Calculated properties

orthorhombic HfTi2O6 (space group #60), temperature: 300, mass of: Ti, mass: 178.5
functional: Boltzmann equation in r2SCAN, with Ti's mass set to 178.5
orientation-averaged phonon thermal conductivity at 300 K from the Boltzmann transport equation using r²SCAN and a modified mass for one element: 2.55 W/(m K)
r2SCAN Boltzmann-transport lattice thermal conductivity κ_l along the best-conducting direction at 300 K after mass substitution on one element: 3.11 W/(m K)
lattice thermal conductivity along the least conductive direction at 300 K (BTE, r2SCAN, one element's atomic mass modified): 1.89 W/(m K)
r2SCAN-BTE phonon thermal conductivity anisotropy factor (highest/lowest direction) at 300 K after changing the atomic mass of one element: 1.65
isotopically pure average lattice thermal conductivity at 300 K (r2SCAN, BTE, one element's mass changed): 2.58 W/(m K)
average frequency-normalised phonon broadening at 300 K from Boltzmann transport in r2SCAN with a modified mass for one element: 3.00 %